Simulation summary

According to r2SCAN, Li2YSbTe4 (space group P2/m) has an energy of formation of -1.0 eV/atom. According to HSE06+D3(BJ), Zr2SnS2Se4 (space group P3m1) has an energy of formation of -1.3 eV/atom. At the r2SCAN level, Mo4NiC2 (space group I4/mmm) shows an energy of formation of 0.1 eV/atom. According to r²SCAN+U, SrMgCo2F8 (space group P2/m) has an energy of formation of -3.1 eV/atom. At the r2SCAN level, Ag2MgF4 (space group Cmmm) shows an energy of formation of -2.3 eV/atom. According to r2SCAN, Y6Sc2Ag (space group P4_2/mnm) has an energy of formation of 0.0 eV/atom. According to r2SCAN, Rh4Sn5 (space group Fmmm) has an energy of formation of -0.4 eV/atom. At the r2SCAN level, Ru4AuGa5 (space group P4/mmm) shows an energy of formation of -0.3 eV/atom.